DFT results

## MgYbGe in Pnma
r2SCAN results
V_zz(Mg): 0.53 ×10²¹ V/m²
EFG asymmetry parameter η at the Mg site: 0.45
modulus of the magnesium nuclear quadrupole coupling e²Qq/h: 2.53 MHz
highest ν_NQR(Mg): 0.733 MHz
V_zz(Ge): 6.51 ×10²¹ V/m²
EFG asymmetry parameter η at the Ge site: 0.17

## MnCrW₂ in Fm3̄m, in the V₂CrMn lattice
r2SCAN results
mean NN distance: 2.489 Å
mean W-site bond distance (CN = 8): 2.489 Å

## amorphous Al₂₅.₈Si₁₃.₇B₃.₄O₂₈.₅N₂₈.₅
r2SCAN+rVV10 results
remark: a learned potential made the glass
specific heat capacity in the harmonic approximation at 100 K: 0.202 kJ/(kg K)
specific heat capacity in the harmonic approximation at 150 K: 0.368 kJ/(kg K)
specific heat capacity in the harmonic approximation at 200 K: 0.519 kJ/(kg K)
specific heat capacity in the harmonic approximation at 250 K: 0.648 kJ/(kg K)
specific heat capacity in the harmonic approximation at room temperature: 0.754 kJ/(kg K)
specific heat capacity in the harmonic approximation at 400 K: 0.907 kJ/(kg K)

## Cu₂ScYO₂Te₂ in P4mm
r2SCAN results
frequency of the lowest Γ-point optical mode (negative values denote imaginary frequencies): 47.04 cm^-1

## MgPd2P in Pnma
r2SCAN results
real part of the relative permittivity at 633 nm: 3.5
imaginary part of the dielectric constant at a wavelength of 633 nm: 16

## La3CuO in Pnma
r2SCAN results
O 2p PDOS per atom integrated over occupied states: 4.7
mean energy of the filled oxygen 2p states measured from the Fermi level: -5.10 eV

## Ga₂ZnMn₂ in C2/m
r2SCAN results
electronic density of states at the Fermi level N(E_F): 0.44 per eV per atom

## NiCu₂F₉ in C2
r2SCAN+U results
max. atomic-sphere spin moment m_s: 2.12 μ_B

## YSAt in P2₁/m
PBEsol results
compression modulus: 12 GPa

## WTa₂Ge₆ in C222
r2SCAN results
cell volume per atom: 15.7 A^3/atom

## Be₂BaK₂H₈ in R3̄m
r2SCAN results
m*_DOS (electrons): 1.4 mₑ
conduction band effective density of states N_c at room temperature: 4.3e+19 per cm³
energy offset of the second conduction band from the first: 1.37 eV
m_h: 3.1 mₑ
hole DOS effective mass: 4.9 mₑ
VB effective density of states at room temperature: 2.7e+20 per cm³

## PdAu₅ in P4/mmm
HISS results
calculated E_g: 0.00 eV